compound & symmetry & method & result \\
\hline
Ca$_{2}$ZnIn$_{3}$ & #25 & r2SCAN & volume-normalized absorption cross section of a small nanosphere in water (400–700 nm) 22 μm²/μm³; volume-normalized absorption cross section of a small nanosphere in water (700–1350 nm) 3.3 μm²/μm³ \\
Mn$_{2}$Rh$_{3}$Sb & #164 & r2SCAN & bulk modulus B 187 GPa \\